LaAu3Bi (Cmcm); r²SCAN; ΔE_hull 101 meV per atom; energy of cohesion 3.85 eV/atom; N(E_F) 0.48 per eV per atom; γ_band 5.70 mJ/(mol K²); density ρ 12.78 g cm⁻³; formation energy per atom including spin-orbit coupling -0.545 eV/atom